At the r²SCAN+rVV10 level, monoclinic AgAlSn2S4 in #14 shows a volume of the unit cell of 745.3 Å³, a number of formula units Z of 4 and a volume per atom of 23.29 Å³. According to HSE06 hybrid DFT, orthorhombic Zr2O in #58 has a volume of the unit cell of 94.31 Å³ and a number of formula units Z of 2. According to HSE06 hybrid DFT, rhombohedral Cd5HgSSe5 in #146 has a volume of the unit cell (hexagonal axes) of 1025 Å³, a number of formula units Z of 3 and a volume per atom of 28.47 Å³. According to optB88-vdW, orthorhombic CrIrTe in #63 has a volume of the unit cell (Z = 4) of 247.7 Å³ and a volume per atom of 20.65 Å³. According to r2SCAN meta-GGA, orthorhombic CaFe2Se4 in #65 has a volume of the unit cell of 363.0 Å³, a number of formula units Z of 2 and a volume per atom of 25.93 Å³. According to r2SCAN meta-GGA, trigonal K3EuSb2O6 in #164 has a volume of the unit cell (12 atoms) of 230.9 Å³. According to MACE-MPA-0 (machine-learned potential), orthorhombic strontium zirconium trioxide in #74 has a volume of the unit cell of 288.4 Å³ and a number of atoms in the cell of 20. According to DFT-LDA, cubic LiRuCd2 in #225 has a volume of the unit cell of 249.1 Å³ and a number of atoms in the cell of 16.